DFT results

[PBEsol] SrPtGe3 (Fmm2): unit cell volume (Z = 4) = 404.7 Å³
[r2SCAN] tetragonal barium lead uranium oxide BaPbUO₆ (P4/nmm, No. 129): unit cell volume = 305.8 Å³, number of atoms in the cell = 18
[r2SCAN] La2SnAs (Cmcm): unit cell volume = 499.8 Å³, number of atoms in the cell = 16
[MS1] NaAc2RuSe6 (Fm-3m) (remark: not the ground state): unit cell volume (40 atoms) = 1020 Å³